Computed values

Within DFT-r2SCAN, GaNi$_{5}$B$_{2}$ (Immm) is found to have a states at the Fermi level of 0.41 per eV per atom. AuPd$_{3}$Y$_{4}$ (Pmm2) was studied in DFT-r2SCAN, where its states at the Fermi level equals 0.62 per eV per atom.